Simulation summary

monoclinic Sr4AsBr5 (C2/m, no. 12) by r2SCAN+rVV10 -> computed energy band gap 2.16 eV
MgZr2Pd2 (P4/mbm) by r2SCAN meta-GGA -> computed energy band gap 0.00 eV
Y2In2Se3S3 (P1) by DD-RSH-CAM -> computed energy band gap 2.23 eV
tetragonal Sc2Co2Cu (P4/mbm, no. 127) by r2SCAN meta-GGA -> computed energy band gap 0.00 eV
Ac6WO12 (R-3) by HSE06 hybrid DFT -> computed energy band gap 4.47 eV
orthorhombic La3InTe6 (P2_12_12, no. 18) by HSE06 hybrid DFT -> computed energy band gap 0.79 eV
monoclinic Li2FeTiO4 (Cc, no. 9) by HSE06 hybrid DFT -> computed energy band gap 1.48 eV
KReO4 (I41/a) by an optimally tuned hybrid with spin-orbit coupling -> computed energy band gap 7.16 eV
triclinic PdAu4In (P-1, no. 2) by LDA (VWN) -> computed energy band gap 0.00 eV
WIr2Ga (P4/mmm), (110) surface, 4.0 Å film by HSEsol+SOC -> computed energy band gap 0.00 eV
perovskite potassium cobalt fluoride by PBE0 -> computed energy band gap 5.90 eV
trigonal MoGe3S4Se4 (P3m1, no. 156) by HSE06 hybrid DFT -> computed energy band gap 0.00 eV